cubic NiRuScSn (F-43m, cubic) by r2SCAN (remark: metallic, and in good metals electrons carry most of the heat) => Pugh's ductility index (B/G) 2.20, speed of longitudinal sound waves 5.43 km s⁻¹, transverse acoustic velocity 2.88 km s⁻¹, average speed of sound 3.22 km s⁻¹, TD 382 K, theoretical minimum κL 0.99 W m⁻¹ K⁻¹
tetragonal GaLaPd2Si (P4/nmm, tetragonal) by r2SCAN => color coordinate L* 78, redness (a*) 0.00, CIELAB b* (+ yellow, − blue) 10, chroma C* 10
ScZr4Ru5 (P4/mmm) by r2SCAN => stiffness matrix element C11 352 GPa, stiffness matrix element C12 101 GPa, stiffness matrix element C13 96.1 GPa, stiffness matrix element C33 347 GPa, stiffness matrix element C44 67.0 GPa, stiffness matrix element C66 69.6 GPa
Zr3NS4O17F5 (P1) by HSE06 => theoretical minimum direct band gap 3.16 eV, theoretical energy gap including spin-orbit interaction 3.16 eV
triclinic C22H24N4O4Zn (P-1, triclinic) by r²SCAN+rVV10 => energy above the convex hull 207 meV per atom, E_coh 4.86 eV atom⁻¹, theoretical density 1.55 g/cm^3
orthorhombic AgBr3Rb2 (Pnma, orthorhombic), neutral bromine vacancy (V_Br) (site 2 of 3), supercell size: 48 atoms by HSE06 => theoretical maximum bandgap in the neighbourhood of the Fermi energy 3.770 eV, theoretical E_LUMO − E_HOMO 0.000 eV
La (111) on SrO (110) by r²SCAN+rVV10 with HSE06 band edges => n-SBH 0.65 eV
CaCo12B6 (R-3m) by r2SCAN => E_form -0.19 eV atom⁻¹
monoclinic Ag2O6SrTe (P2_1/c, monoclinic) by r2SCAN => net magnetization 0.00 Bohr magnetons per atom
SmAuIn (P-62m) by r2SCAN => modulus of rigidity (G) 37.6 GPa, Young modulus 99.1 GPa, Poisson's ratio 0.32, theoretical density 10.8 g/cm^3, K 90.1 GPa, universal anisotropy index A^U 1.8
cubic Cd4Mo (Im-3m, cubic), cell parameters taken from MoIn4 by r2SCAN => density of states within about 0.2 eV of the Fermi energy 0.775 states/eV per atom, spin polarization near EF -25.91 %, largest single-site spin moment (m_max) 1.998 Bohr magnetons
Pd9Sn2Bi (P4/mmm), neutral Sn vacancy, 24-atom cell, from the pure elements by r²SCAN+SOC => defect formation energy 3.09 eV
rhombohedral AsCaLaS (R3m, rhombohedral) by r²SCAN+rVV10 shifted to the HSE06 gap => theoretical onset–gap separation (E_onset − E_gap) 0.47 eV, direct absorption edge (α = 10 μm⁻¹) 1.95 eV, α at 589 nm (direct transitions only) 15 per μm, ideal solar cell efficiency for a 0.5 μm thick absorber with direct absorption only 19.2 %
orthorhombic Rh2Ta3V3 (Pmm2, orthorhombic) by r2SCAN => E_form -0.30 eV atom⁻¹
hexagonal Rh3SbY2 (P6_3/mmc, hexagonal) by r2SCAN => Rh–Sb nearest-neighbor distance 2.67 angstrom, Y–Rh nearest-neighbor distance 3.03 angstrom
rhombohedral BiCuS2 (R-3m, rhombohedral) by r²SCAN+rVV10 shifted to the HSE06 gap => theoretical onset–gap separation (E_onset − E_gap) 0.84 eV, direct absorption edge (α = 10 μm⁻¹) 3.00 eV, α at 589 nm (direct transitions only) 0.00 per μm, ideal solar cell efficiency for a 0.5 μm thick absorber with direct absorption only 7.7 %